PBEsol run on VRu4Ge3 [I4/mmm, #139] (remark: other calculations of this phase find no net moment) finished: total magnetic moment per formula unit = 0.76 μB
r²SCAN+rVV10 run on Pb(OH)2·H2O [P4bm, #100] finished: total magnetic moment per formula unit = 0.00 μB
r2SCAN run on BaMg2GaSi [I4mm] finished: total magnetic moment per formula unit = 0.00 μB
r2SCAN run on CuZn3GaS5 [C2221, #20] finished: total magnetic moment per formula unit = 0.00 μB
r2SCAN run on LiFeF4 [C2, #5] finished: total magnetic moment per formula unit = 1.67 μB
LDA run on KRuO3 [P21/c] (remark: doubtful: the k-mesh, or the interpolation on it, may be too coarse) finished: total magnetic moment per formula unit = 0.24 μB
PBE+D3 run on columbite-type nickel niobate (remark: D3 may have made this false; in its own antiferromagnetic order) finished: total magnetic moment per formula unit = 0.00 μB
r²SCAN+rVV10 run on LaLuW2N6 [Pc, #7] finished: total magnetic moment per formula unit = 0.00 μB
r2SCAN run on Tm5Pd2Cd [I4/mcm, #140] (remark: 4f moments left out) finished: total magnetic moment per formula unit = 0.55 μB
r2SCAN run on Ti4BN2 [Cmcm, #63] finished: total magnetic moment per formula unit = 0.00 μB
rVV10 run on C6H14Cl4CoN2 [P21/c, #14] (remark: another spin order may be lower) finished: total magnetic moment per formula unit = 3.00 μB
PBE+U run on double perovskite strontium gadolinium tantalate finished: total magnetic moment per formula unit = 7.0 μB